DFT results

Formula  Space group  Method  Remark  Result
Rb2PdAuO4  Amm2  r²SCAN  -  magnitude of the spin contribution to the palladium magnetic moment in the presence of SOC 0.33 μ_B; net μ<sub>spin</sub> (SOC) 0.99 μB per formula unit
amorphous Si54Y40B6 oxynitride with 35% N  -  r²SCAN+rVV10  a learned potential made the glass  mean Born effective charge of boron 1.91 e; mean Born effective charge of nitrogen -2.39 e; mean Born effective charge of oxygen -2.08 e; mean Born effective charge of silicon 3.18 e; mean Born effective charge of yttrium 3.69 e